First-principles data

r²SCAN+rVV10 predicts that Fe2VSe4 [C2/m] has an energy above hull of 60 meV/atom, a cohesive energy of 4.21 eV/atom, a states at Fermi level of 0.39 per eV per atom, an unenhanced Sommerfeld coefficient of 6.37 mJ/(mol K²) and a density of 5.93 g/cm³.